Calculated properties

YbH6P3O6 (100) (space group C2/m), terminated by H over 2 H, H and P, from the bulk band edges by r²SCAN+rVV10 → surface electron affinity (EA) 5.11 eV
Zr3Ti3CoAs2 (space group P-62m) by r²SCAN → zirconium 4d occupation number per atom 3.2, centroid of the occupied Zr 4d PDOS (E_F = 0) -1.99 eV, titanium 3d occupation number per atom 2.9, centroid of the occupied Ti 3d PDOS (E_F = 0) -1.40 eV, cobalt 3d occupation number per atom 7.8, centroid of the occupied Co 3d PDOS (E_F = 0) -2.11 eV
CuAlSnSe4 (space group I-4), holes by r²SCAN + SOC (remark: The undoped crystal's own electrons and holes change the coefficient by 10 μV/K or more up to 10¹⁸ per cm³ at 900 K, and the second set's often at heavier doping and lower temperature too. Those values hang on the gap, and on giving electrons and holes the same relaxation time. r2SCAN usually makes a gap too narrow. HSE06 gives these bands a gap of 1.52 eV) → maximum power factor divided by relaxation time at 300 K with a Seebeck coefficient magnitude of at least 100 μV/K 15 ×10¹⁰ W/(m K² s)
PuPa2K3Te6 (space group C2/m) by r²SCAN+rVV10 → ħω_p 1.14 eV, rms Fermi velocity ⟨v_F²⟩^(1/2) 1.91 ×10⁵ m/s, smallest intraband plasma frequency 0.45 eV, largest intraband plasma frequency 1.43 eV
C15 Co2Pu (space group Fd-3m) by r²SCAN → crystallographic density D_x 13.2 g/cm³; vs experiment: density 13.35 g/cm³ (Cu2Mg type, X-ray)
NaRhTe2 (space group P-3m1) by GGA-PBEsol → heat of formation -0.57 eV/atom
PaCa2H8 (space group Immm) by HSE → highest Pa on-site moment magnitude within atom-centered spheres 0.75 μB
HfCu2Ba2Se5 (space group C2/m) by r²SCAN+rVV10 → Se 4p-band center vs. VBM (occupied states) -3.28 eV